First-principles data

C1 Si1 (P42/mnm) was studied in DFT-PBEsol, where its energy relative to the P63mc phase equals 90.75 meV per atom.